Calculated properties

When Ti4Mn3Ir [Pmmm] is calculated with DFT-r2SCAN, the unscreened Drude plasma frequency ħω_p is 4.43 eV, the smallest principal Drude plasma energy ħω_p is 4.16 eV, the ħω of the lowest plasmon is 15.28 eV, the percentage of solar radiation absorbed by an opaque slab is 43 %, the visible light transmittance of a 10 nm film is 20 % and the spectral width of the hyperbolic regime is 0.00 eV.
When Mg3Pt3In [R-3m] is calculated with DFT-r2SCAN, the unscreened Drude plasma frequency ħω_p is 5.42 eV, the ħω of the lowest plasmon is 12.50 eV, the plasmonic quality factor −ε1/ε2 at 633 nm is 0.66, the percentage of solar radiation absorbed by an opaque slab is 31 %, the visible light transmittance of a 10 nm film is 33 % and the spectral width of the hyperbolic regime is 0.00 eV.
We ran DFT-r2SCAN on SrCu4P2 [R-3m] and found that its unscreened Drude plasma frequency ħω_p is 2.94 eV, its smallest principal Drude plasma energy ħω_p is 2.59 eV, its ħω of the lowest plasmon is 15.29 eV, its percentage of solar radiation absorbed by an opaque slab is 57 %, its visible light transmittance of a 10 nm film is 28 % and its spectral width of the hyperbolic regime is 0.00 eV.
When Ca2MgPd3 [R-3m] is calculated with DFT-r2SCAN, the unscreened Drude plasma frequency ħω_p is 4.64 eV, the smallest principal Drude plasma energy ħω_p is 4.31 eV, the ħω of the lowest plasmon is 8.89 eV, the plasmonic quality factor −ε1/ε2 at 633 nm is 0.87, the percentage of solar radiation absorbed by an opaque slab is 35 % and the visible light transmittance of a 10 nm film is 41 %.